{"compound": "film of orthorhombic LiB3O5(100) on hexagonal MgMoN2(0001)", "method": "r2SCAN+rVV10 with HSE06 band edges", "valence band discontinuity ΔEv (positive if higher in LiB3O5) [eV]": -6.10, "conduction band discontinuity ΔEc (positive if higher in LiB3O5) [eV]": 1.03}
{"compound": "film of cubic Xe(110) on orthorhombic Ca2SiO4(100)", "method": "r2SCAN+rVV10 with HSE06 band edges", "valence band discontinuity ΔEv (positive if higher in Xe) [eV]": -2.49, "conduction band discontinuity ΔEc (positive if higher in Xe) [eV]": -1.45}
{"compound": "film of cubic BaZrO3(100) on orthorhombic BaTiO3(100)", "method": "r2SCAN+rVV10 with HSE06 band edges", "valence band discontinuity ΔEv (positive if higher in BaZrO3) [eV]": -0.260, "conduction band discontinuity ΔEc (positive if higher in BaZrO3) [eV]": 0.904}
{"compound": "F-43m CdS(110) on C2/c Al2Ge2O7(110)", "method": "r2SCAN+rVV10 with HSE06 band edges", "valence band discontinuity ΔEv (positive if higher in CdS) [eV]": 1.70, "conduction band discontinuity ΔEc (positive if higher in CdS) [eV]": -1.85}
{"compound": "film of tetragonal InGaSb2(112) [zincblende (110)] on cubic HfO2(110)", "method": "r2SCAN+rVV10 with HSE06 band edges", "valence band discontinuity ΔEv (positive if higher in InGaSb2) [eV]": 3.90, "conduction band discontinuity ΔEc (positive if higher in InGaSb2) [eV]": -1.42}
{"compound": "film of hexagonal CdSe(10-10) on tetragonal Sr4P2O(101)", "method": "r2SCAN+rVV10 with HSE06 band edges", "valence band discontinuity ΔEv (positive if higher in CdSe) [eV]": -0.53, "conduction band discontinuity ΔEc (positive if higher in CdSe) [eV]": -0.97}
{"compound": "F-43m LiAlGe(110) on Ia-3 La2O3(110)", "method": "r2SCAN+rVV10 with HSE06 band edges", "valence band discontinuity ΔEv (positive if higher in LiAlGe) [eV]": 4.47, "conduction band discontinuity ΔEc (positive if higher in LiAlGe) [eV]": -0.116}
{"compound": "film of trigonal CaI2(0001) on trigonal ZrSe2(0001)", "method": "r2SCAN+rVV10 with HSE06 band edges", "valence band discontinuity ΔEv (positive if higher in CaI2) [eV]": -0.903, "conduction band discontinuity ΔEc (positive if higher in CaI2) [eV]": 2.53}
{"compound": "I-42d ZnSiAs2(100) on P21/m HfSe3(001)", "method": "r2SCAN+rVV10 with HSE06 band edges", "valence band discontinuity ΔEv (positive if higher in ZnSiAs2) [eV]": 0.38, "conduction band discontinuity ΔEc (positive if higher in ZnSiAs2) [eV]": 1.25}
{"compound": "film of orthorhombic Rh2O3(001) on cubic Sc2O3(110)", "method": "r2SCAN+rVV10 with HSE06 band edges", "valence band discontinuity ΔEv (positive if higher in Rh2O3) [eV]": 1.14, "conduction band discontinuity ΔEc (positive if higher in Rh2O3) [eV]": -1.99}
{"compound": "film of hexagonal WSe2(0001) on trigonal SnSe2(0001)", "method": "r2SCAN+rVV10 with HSE06 band edges", "remark": "this method missed its lab check", "valence band discontinuity ΔEv (positive if higher in WSe2) [eV]": 0.95, "conduction band discontinuity ΔEc (positive if higher in WSe2) [eV]": 1.10}
{"compound": "Fm-3m AgCl(100) on I41/a SrZnF4(001)", "method": "r2SCAN+rVV10 with HSE06 band edges", "valence band discontinuity ΔEv (positive if higher in AgCl) [eV]": 3.60, "conduction band discontinuity ΔEc (positive if higher in AgCl) [eV]": -1.70}
{"compound": "P21/c La2SiO5(100) on P42/nmc HfO2(001)", "method": "r2SCAN+rVV10 with HSE06 band edges", "valence band discontinuity ΔEv (positive if higher in La2SiO5) [eV]": 1.03, "conduction band discontinuity ΔEc (positive if higher in La2SiO5) [eV]": 0.97}
{"compound": "film of cubic LiBr(110) on tetragonal Ga2AsP(100) [zincblende (110)], lattice match 3", "method": "r2SCAN+rVV10 with HSE06 band edges", "valence band discontinuity ΔEv (positive if higher in LiBr) [eV]": -2.74, "conduction band discontinuity ΔEc (positive if higher in LiBr) [eV]": 1.63}
{"compound": "film of cubic ZnTe(110) on monoclinic SrNb2O6(010)", "method": "r2SCAN+rVV10 with HSE06 band edges", "valence band discontinuity ΔEv (positive if higher in ZnTe) [eV]": 3.18, "conduction band discontinuity ΔEc (positive if higher in ZnTe) [eV]": 0.71}
{"compound": "P42/mnm CoF2(100) on P63mc PbI2(0001) [4H polytype]", "method": "r2SCAN+rVV10 with HSE06 band edges", "valence band discontinuity ΔEv (positive if higher in CoF2) [eV]": -1.28, "conduction band discontinuity ΔEc (positive if higher in CoF2) [eV]": 1.49}
{"compound": "film of hexagonal MoS2(0001) on hexagonal MoTe2(0001)", "method": "r2SCAN+rVV10 with HSE06 band edges", "valence band discontinuity ΔEv (positive if higher in MoS2) [eV]": -0.322, "conduction band discontinuity ΔEc (positive if higher in MoS2) [eV]": -0.0840, "experimental value": "the interface of MoTe2 with MoS2: valence band offset = 0.9 eV (in size, atomically thin van der Waals heterostructure, XPS and UV-Vis absorption), conduction band offset = 0.46 eV (in size, atomically thin van der Waals heterostructure, XPS and UV-Vis absorption)"}
{"compound": "F-43m SiGe(110) on Fd-3m Si(110)", "method": "r2SCAN+rVV10", "remark": "not checked against measurements", "valence band discontinuity ΔEv (positive if higher in SiGe) [eV]": 0.42, "conduction band discontinuity ΔEc (positive if higher in SiGe) [eV]": 0.36, "experimental value": "the interface of Si with Si0.5Ge0.5: valence band offset = 240 meV, or 0.24 eV (Si0.5Ge0.5's edge is the higher, film, strained, on Si0.75Ge0.25 buffer, error 60 meV, in situ x-ray photoemission), conduction band offset = 165 meV (Si0.5Ge0.5's edge is the higher, film, strained superlattice, on Si0.75Ge0.25 buffer, thermally activated vertical transport)"}
{"compound": "film of cubic ZnSe(110) on orthorhombic InPO4(112)", "method": "r2SCAN+rVV10 with HSE06 band edges", "valence band discontinuity ΔEv (positive if higher in ZnSe) [eV]": 2.69, "conduction band discontinuity ΔEc (positive if higher in ZnSe) [eV]": 0.501}
{"compound": "F-43m CuCl(110) on C2/c Y2SiO5(20-1)", "method": "r2SCAN+rVV10 with HSE06 band edges", "valence band discontinuity ΔEv (positive if higher in CuCl) [eV]": 2.41, "conduction band discontinuity ΔEc (positive if higher in CuCl) [eV]": -1.79}
{"compound": "I-42d CuAlS2(110) on I-42d CuGaS2(110)", "method": "r2SCAN+rVV10 with HSE06 band edges", "valence band discontinuity ΔEv (positive if higher in CuAlS2) [eV]": -0.300, "conduction band discontinuity ΔEc (positive if higher in CuAlS2) [eV]": 0.652}
{"compound": "film of monoclinic LuNbO4(010) on trigonal La2O3(01-11)", "method": "r2SCAN+rVV10 with HSE06 band edges", "valence band discontinuity ΔEv (positive if higher in LuNbO4) [eV]": -1.15, "conduction band discontinuity ΔEc (positive if higher in LuNbO4) [eV]": -1.22}
{"compound": "film of cubic BaSe(100) on cubic Rb2S(111)", "method": "r2SCAN+rVV10 with HSE06 band edges", "valence band discontinuity ΔEv (positive if higher in BaSe) [eV]": 0.24, "conduction band discontinuity ΔEc (positive if higher in BaSe) [eV]": -0.05}
{"compound": "film of tetragonal CdSnP2(110) on cubic InP(110)", "method": "r2SCAN+rVV10 with dielectric-dependent hybrid r2SCAN band edges", "remark": "not checked against measurements", "valence band discontinuity ΔEv (positive if higher in CdSnP2) [eV]": 0.07, "conduction band discontinuity ΔEc (positive if higher in CdSnP2) [eV]": -0.18}